When Sc2Ni3Si (#194) is calculated with r2SCAN meta-GGA, the bare conduction-electron plasma energy Ep is 3.17 eV, the minimum unscreened plasma energy over polarizations is 2.45 eV, the lowest plasmon energy ħω_pl is 15.83 eV, the quasi-static Q_LSPR (−ε1/ε2) at 633 nm is 0.02, the fraction of incident sunlight absorbed by an opaque specimen is 40 % and the fraction of daylight transmitted by a 10-nm-thick film is 21 %.

We ran r2SCAN meta-GGA on Ti3Nb2Zn3 (#71) and found that its magnetization M is 0.0 μB per atom.